Calculated properties

* SrAgP (space group P63/mmc): r²SCAN+rVV10 maximum eigenvalue of the hole effective-mass tensor 0.908 m₀, energy separation between the highest and second-highest valence bands at the VBM k-point 0.00 eV, limited DOS effective mass of electrons 2.14 m₀
* Sn2SiS4 (space group C2/c): r²SCAN+rVV10 maximum eigenvalue of the hole effective-mass tensor 11.13 m₀, energy separation between the highest and second-highest valence bands at the VBM k-point 1.10 eV, minimum energy separation to the next conduction band for states near the CBM 0.66 eV, minimum splitting between the top two valence bands near the VBM 0.71 eV, avg. intralayer hole eff. mass 1.09 m₀
* scheelite-type YVO4 (space group I41/a): r2SCAN maximum eigenvalue of the hole effective-mass tensor 9.83 m₀, energy separation between the highest and second-highest valence bands at the VBM k-point 0.00 eV, minimum energy separation to the next conduction band for states near the CBM 0.00 eV, minimum splitting between the top two valence bands near the VBM 0.00 eV, energy separation between the CBM and the opposite-spin conduction band edge 0.00 eV, absolute VBM offset between spin channels 0.00 eV
* NaPSe2 (space group Pm): r2SCAN maximum eigenvalue of the hole effective-mass tensor 12.41 m₀, DOS effective mass m_d* for holes 1.64 m₀, energy separation between the highest and second-highest valence bands at the VBM k-point 0.28 eV, minimum splitting between the top two valence bands near the VBM 0.14 eV, averaged effective mass of the heavier carrier type (electron or hole) 0.39 m₀
* Zn2P2Se6 (space group P-1): r2SCAN maximum eigenvalue of the hole effective-mass tensor 2.34 m₀, energy separation between the highest and second-highest valence bands at the VBM k-point 0.51 eV, minimum energy separation to the next conduction band for states near the CBM 0.13 eV, minimum splitting between the top two valence bands near the VBM 0.28 eV, r²SCAN mean in-plane hole mass 1.08 m₀
* LuAsO4 (space group I41/a): r2SCAN maximum eigenvalue of the hole effective-mass tensor 10.24 m₀, energy separation between the highest and second-highest valence bands at the VBM k-point 0.00 eV, minimum energy separation to the next conduction band for states near the CBM 1.97 eV, minimum splitting between the top two valence bands near the VBM 0.00 eV
* NaMgSb (space group Pnma): r²SCAN+rVV10 maximum eigenvalue of the hole effective-mass tensor 2.23 m₀, energy separation between the highest and second-highest valence bands at the VBM k-point 0.19 eV, minimum energy separation to the next conduction band for states near the CBM 0.00 eV, minimum splitting between the top two valence bands near the VBM 0.02 eV, averaged effective mass of the heavier carrier type (electron or hole) 0.59 m₀
* Pb2HgBr6 (space group C2/m): r2SCAN maximum eigenvalue of the hole effective-mass tensor 2.04 m₀, energy separation between the highest and second-highest valence bands at the VBM k-point 0.18 eV, minimum energy separation to the next conduction band for states near the CBM 0.93 eV, minimum splitting between the top two valence bands near the VBM 0.00 eV, larger of the average electron and hole effective masses in r2SCAN 2.31 m₀, max(m_e*, m_h*)/min(m_e*, m_h*) from r2SCAN mean effective masses 1.36
* cubic RbPbI3 (space group Pm-3m): r²SCAN+rVV10 maximum eigenvalue of the hole effective-mass tensor 0.15 m₀, energy separation between the highest and second-highest valence bands at the VBM k-point 1.11 eV, minimum energy separation to the next conduction band for states near the CBM 0.00 eV, minimum splitting between the top two valence bands near the VBM 1.01 eV
* Si4CH3Cl (space group P3): a calculation of effective masses (r²SCAN on HSE06+D3's structure, without spin-orbit coupling) maximum eigenvalue of the hole effective-mass tensor 31.04 m₀, energy separation between the highest and second-highest valence bands at the VBM k-point 0.00 eV, minimum energy separation to the next conduction band for states near the CBM 0.74 eV, minimum splitting between the top two valence bands near the VBM 0.00 eV
* LaTeCl (space group P4/nmm): r²SCAN+rVV10 maximum eigenvalue of the hole effective-mass tensor 1.32 m₀, energy separation between the highest and second-highest valence bands at the VBM k-point 0.07 eV, minimum energy separation to the next conduction band for states near the CBM 0.96 eV, minimum splitting between the top two valence bands near the VBM 0.00 eV, energy separation between the CBM and the opposite-spin conduction band edge 0.00 eV, absolute VBM offset between spin channels 0.00 eV
* Sr2InSbO6 (space group P21/c): r2SCAN maximum eigenvalue of the hole effective-mass tensor 2.67 m₀, energy separation between the highest and second-highest valence bands at the VBM k-point 0.00 eV, minimum energy separation to the next conduction band for states near the CBM 2.71 eV, minimum splitting between the top two valence bands near the VBM 0.00 eV, energy separation between the CBM and the opposite-spin conduction band edge 0.00 eV, absolute VBM offset between spin channels 0.00 eV
* BiSCl (space group Pnma): r2SCAN maximum eigenvalue of the hole effective-mass tensor 1.73 m₀, energy separation between the highest and second-highest valence bands at the VBM k-point 0.00 eV, minimum energy separation to the next conduction band for states near the CBM 0.02 eV, minimum splitting between the top two valence bands near the VBM 0.00 eV, r2SCAN limited electron DOS effective mass 1.54 m₀
* chalcopyrite AgGaSe2 (space group I-42d): r²SCAN+rVV10 maximum eigenvalue of the hole effective-mass tensor 0.84 m₀, energy separation between the highest and second-highest valence bands at the VBM k-point 0.27 eV, minimum energy separation to the next conduction band for states near the CBM 1.76 eV, minimum splitting between the top two valence bands near the VBM 0.20 eV, averaged effective mass of the heavier carrier type (electron or hole) 0.55 m₀, electron–hole directional contrast 2.3
* LiMg2InS4 (space group P2/m): r2SCAN maximum eigenvalue of the hole effective-mass tensor 1.60 m₀, energy separation between the highest and second-highest valence bands at the VBM k-point 0.57 eV, minimum direct CB1–CB2 splitting near the CBM 3.36 eV, minimum splitting between the top two valence bands near the VBM 0.00 eV, energy separation between the CBM and the opposite-spin conduction band edge 0.00 eV, absolute VBM offset between spin channels 0.00 eV
* Si12O23 (space group P1): r2SCAN (remark: or more) maximum eigenvalue of the hole effective-mass tensor 50 m₀
* cubic Na3SbSe4: r²SCAN+rVV10 maximum eigenvalue of the hole effective-mass tensor 1.22 m₀, DOS effective mass m_d* for holes 2.47 m₀, energy separation between the highest and second-highest valence bands at the VBM k-point 0.00 eV, minimum splitting between the top two valence bands near the VBM 0.00 eV, averaged effective mass of the heavier carrier type (electron or hole) 1.22 m₀
* YSc2Se3I3 (space group Pmmn): r²SCAN+rVV10 maximum eigenvalue of the hole effective-mass tensor 1.34 m₀, energy separation between the highest and second-highest valence bands at the VBM k-point 0.10 eV, minimum energy separation to the next conduction band for states near the CBM 0.00 eV, minimum splitting between the top two valence bands near the VBM 0.05 eV, energy separation between the CBM and the opposite-spin conduction band edge 0.00 eV, absolute VBM offset between spin channels 0.00 eV
* Na4CuAgSb2 (space group C2/m): r²SCAN+rVV10 maximum eigenvalue of the hole effective-mass tensor 1.22 m₀, energy separation between the highest and second-highest valence bands at the VBM k-point 0.50 eV, minimum energy separation to the next conduction band for states near the CBM 0.08 eV, minimum splitting between the top two valence bands near the VBM 0.19 eV, max(m_e*, m_h*) over all directions 1.22 m₀
* PdGa2Cl6 (space group Fm-3m): r²SCAN+rVV10 maximum eigenvalue of the hole effective-mass tensor 2.11 m₀, energy separation between the highest and second-highest valence bands at the VBM k-point 0.08 eV, minimum energy separation to the next conduction band for states near the CBM 1.02 eV, minimum splitting between the top two valence bands near the VBM 0.00 eV, max(m_e*, m_h*) over all directions 2.11 m₀, max(m*_DOS,e, m*_DOS,h) 10.69 m₀
* AlCrO3 (space group R-3): r²SCAN+rVV10 (remark: or more) maximum eigenvalue of the hole effective-mass tensor 50 m₀
* SrIn2O4 (space group Pnma): r2SCAN maximum eigenvalue of the hole effective-mass tensor 8.84 m₀, energy separation between the highest and second-highest valence bands at the VBM k-point 0.01 eV, minimum energy separation to the next conduction band for states near the CBM 1.58 eV, minimum splitting between the top two valence bands near the VBM 0.00 eV, energy separation between the CBM and the opposite-spin conduction band edge 0.00 eV, absolute VBM offset between spin channels 0.00 eV
* NaSnN (space group P63mc): r²SCAN+rVV10 maximum eigenvalue of the hole effective-mass tensor 2.60 m₀, energy separation between the highest and second-highest valence bands at the VBM k-point 0.46 eV, minimum energy separation to the next conduction band for states near the CBM 1.33 eV, minimum splitting between the top two valence bands near the VBM 0.28 eV
* zinc-blende GeSi (space group F-43m): r²SCAN+rVV10 maximum eigenvalue of the hole effective-mass tensor 0.25 m₀, energy separation between the highest and second-highest valence bands at the VBM k-point 0.00 eV, minimum energy separation to the next conduction band for states near the CBM 0.31 eV, minimum splitting between the top two valence bands near the VBM 0.00 eV, N_v*K* (electrons) 8.5
* Zn2AsPSe6 (space group R3): r²SCAN+rVV10 (remark: or more) maximum eigenvalue of the hole effective-mass tensor 50 m₀
* Sr5Mg6Hg4P10 (space group C2/m): r2SCAN maximum eigenvalue of the hole effective-mass tensor 1.08 m₀, energy separation between the highest and second-highest valence bands at the VBM k-point 0.07 eV, minimum energy separation to the next conduction band for states near the CBM 0.03 eV, minimum splitting between the top two valence bands near the VBM 0.02 eV, energy separation between the CBM and the opposite-spin conduction band edge 0.00 eV, absolute VBM offset between spin channels 0.00 eV
* ZrIrBi (space group F-43m): r²SCAN+rVV10 maximum eigenvalue of the hole effective-mass tensor 0.55 m₀, energy separation between the highest and second-highest valence bands at the VBM k-point 0.00 eV, minimum energy separation to the next conduction band for states near the CBM 2.34 eV, minimum splitting between the top two valence bands near the VBM 0.00 eV
* Zn3BeTe4 (space group P-43m): r2SCAN maximum eigenvalue of the hole effective-mass tensor 0.53 m₀, DOS effective mass m_d* for holes 1.72 m₀, energy separation between the highest and second-highest valence bands at the VBM k-point 0.00 eV, minimum splitting between the top two valence bands near the VBM 0.00 eV
* LiZn2O(BO3) (space group Pc): r2SCAN maximum eigenvalue of the hole effective-mass tensor 9.40 m₀, energy separation between the highest and second-highest valence bands at the VBM k-point 0.29 eV, minimum energy separation to the next conduction band for states near the CBM 3.32 eV, minimum splitting between the top two valence bands near the VBM 0.22 eV, energy separation between the CBM and the opposite-spin conduction band edge 0.00 eV, absolute VBM offset between spin channels 0.00 eV
* half-Heusler ScPtSb (space group F-43m): r²SCAN+rVV10 maximum eigenvalue of the hole effective-mass tensor 0.35 m₀, energy separation between the highest and second-highest valence bands at the VBM k-point 0.00 eV, minimum energy separation to the next conduction band for states near the CBM 0.79 eV, minimum splitting between the top two valence bands near the VBM 0.00 eV, averaged effective mass of the heavier carrier type (electron or hole) 1.06 m₀
* InAlS2 (space group C2/c): r2SCAN maximum eigenvalue of the hole effective-mass tensor 1.37 m₀, energy separation between the highest and second-highest valence bands at the VBM k-point 1.90 eV, minimum energy separation to the next conduction band for states near the CBM 2.45 eV, minimum splitting between the top two valence bands near the VBM 0.88 eV
* CsGeI3 (space group R3m): r²SCAN+rVV10 maximum eigenvalue of the hole effective-mass tensor 0.15 m₀, energy separation between the highest and second-highest valence bands at the VBM k-point 1.37 eV, minimum energy separation to the next conduction band for states near the CBM 0.22 eV, minimum splitting between the top two valence bands near the VBM 1.27 eV, energy separation between the CBM and the opposite-spin conduction band edge 0.00 eV, absolute VBM offset between spin channels 0.00 eV